DFT results

ZrVO4 (I41/a)
functional: r2SCAN+U
basal-plane hole effective mass: 5.0 m_0
c-axis hole mass m_h,c: 1.2 m_0